compound, space group, functional, result
Am(HF)(BF4)2F, P2_1/m, r2SCAN, average volume of americium atoms by Bader partitioning 16.6 Å3; average volume of boron atoms by Bader partitioning 1.0 Å3; average volume of hydrogen atoms by Bader partitioning 0.9 Å3; average volume of fluorine atoms by Bader partitioning 14.9 Å3
strontium manganese nitride Sr8Mn3N8, C2/m, r2SCAN, average volume of strontium atoms by Bader partitioning 19.1 Å3; average volume of manganese atoms by Bader partitioning 20.4 Å3; average volume of nitrogen atoms by Bader partitioning 18.8 Å3
sodium mercury bromide Na4HgBr4, I4/m, r2SCAN+rVV10, average volume of sodium atoms by Bader partitioning 9.6 Å3; average volume of mercury atoms by Bader partitioning 49.1 Å3; average volume of bromine atoms by Bader partitioning 44.3 Å3
intermetallic Hf4Co, I4/m, r2SCAN, average volume of hafnium atoms by Bader partitioning 19.8 Å3; average volume of cobalt atoms by Bader partitioning 19.4 Å3
Rb2KGaBr4, P2/m, r2SCAN+rVV10, average volume of rubidium atoms by Bader partitioning 29.1 Å3; average volume of potassium atoms by Bader partitioning 21.7 Å3; average volume of gallium atoms by Bader partitioning 26.3 Å3; average volume of bromine atoms by Bader partitioning 45.4 Å3
Ba3Pd2Zn4, C2/m, r2SCAN, average volume of barium atoms by Bader partitioning 28.8 Å3; average volume of palladium atoms by Bader partitioning 30.2 Å3; average volume of zinc atoms by Bader partitioning 24.4 Å3
calcium lanthanum bismuth nitride Ca2LaBiN, P4/mmm, r2SCAN+rVV10, average volume of calcium atoms by Bader partitioning 14.7 Å3; average volume of lanthanum atoms by Bader partitioning 24.2 Å3; average volume of bismuth atoms by Bader partitioning 50.1 Å3; average volume of nitrogen atoms by Bader partitioning 18.3 Å3
europium nickel silicide Eu3Ni6Si2, Im-3m, r2SCAN, average volume of europium atoms by Bader partitioning 18.8 Å3; average volume of nickel atoms by Bader partitioning 13.8 Å3; average volume of silicon atoms by Bader partitioning 16.6 Å3